Simulation summary

Compound & Symmetry & experiment & Method & Remark & Formation energy per atom [eV atom⁻¹] \\
\hline
BiInSe$_2$ & #166 & - & LDA & doubtful: it includes the strain energy of another functional's geometry & -0.37 \\
LaZnO2 & P-1 & - & r2SCAN & - & -2.57 \\
KRa$_2$Cr$_2$F$_{11}$ & #139 & - & r2SCAN+U & - & -3.50 \\
Ti$_3$Co$_5$B$_2$ & #127 & - & r2SCAN & - & -0.48 \\
SrLa$_2$AlO & #123 & - & r2SCAN+rVV10 & - & -1.40 \\
SrCaAu$_4$In$_2$ & #166 & - & r2SCAN & - & -0.63 \\
Si2TeS3 & C2 & - & r2SCAN & - & -0.55 \\
Fe$_4$GaGe$_3$ & #146 & - & PBEsol & - & -0.20 \\
lithium rubidium molybdate & #173 & - & LDA & doubtful: it includes the strain energy of another functional's geometry & -2.40 \\
Nb$_3$V$_3$Ir$_2$ & #155 & - & PBEsol & - & -0.42 \\
In$_6$Se$_7$ & #11 & - & r2SCAN+rVV10 & - & -0.65 \\
Na$_2$CdSiSe$_2$Te$_2$ & #5 & - & SevenNet-0+D3(BJ) (machine-learned potential) & - & -0.62 \\
Hf$_2$Zr$_2$C$_3$O & #166 & - & r2SCAN & - & -1.52 \\
CoNi$_6$Ga & #123 & - & r2SCAN & - & -0.13 \\
Ni4Zn3Si & P4/mmm & - & r2SCAN & - & -0.32 \\
EuAgTeF & #129 & - & HSE06 & - & -2.07 \\
tetragonal dimolybdenum boride & - & formation enthalpy = -25.5 kcal/mol (298 K) & r2SCAN+rVV10 & - & -0.34 \\
SrTiN$_2$ & #129 & - & HSE06 & - & -1.46 \\
Nb$_{12}$WC$_{13}$ & #148 & - & r2SCAN & - & -0.57 \\
Li2GaScO4 & I-4 & - & PBEsol & - & -2.46 \\
Fr$_3$RuH$_7$ & #42 & - & r2SCAN & - & -0.27 \\
Pd2Si & P-62m & formation enthalpy = -240.2 kJ/mol, or -0.8297 eV/atom & B3LYP & - & -0.65 \\
Ba$_2$SrWO$_6$ & #87 & - & r2SCAN & - & -2.99 \\
telluronevskite (Bi$_3$TeSe$_2$) & #164 & - & r2SCAN+rVV10 & - & -0.32 \\
Co$_3$Ag$_2$Sn & #12 & - & rev-vdW-DF2 & doubtful: it includes the strain energy of another functional's geometry & 0.27 \\
Bi$_4$As$_3$Te & #6 & - & r2SCAN+rVV10 & - & -0.03 \\
C4H2N2O2STl2 & P21/c & - & r2SCAN+rVV10 & - & -0.42 \\
Cu$_2$CdSnSeTe$_3$ & #8 & - & AM05 & doubtful: it includes the strain energy of another functional's geometry & -0.22 \\
LuGaO$_3$ & #74 & - & r2SCAN & - & -2.93 \\
Ru$_5$Ni & #65 & - & SevenNet-0 (machine-learned potential) & - & 0.08 \\
HfTi3Ga4Sb4 & I4mm & - & r2SCAN & - & -0.34 \\
Na$_2$RhO$_2$F & #164 & - & HSE06 & - & -1.80 \\